LiNbO3 in P4mm | DD-RSH-CAM | theoretical lowest direct bandgap 5.431 eV; vs measured: LiNbO3 (R3c): smallest direct gap = 4.3 eV (single crystal, 298 K, direct transition)